{"compound": "monoclinic NbMoAs4", "space_group": "P2/m, monoclinic", "system": "(1,1) superlattice", "method": "DFT-r2SCAN", "average distance from Nb to its 11 nearest neighbors [Å]": 2.851, "average distance from Mo to its 11 nearest neighbors [Å]": 2.818}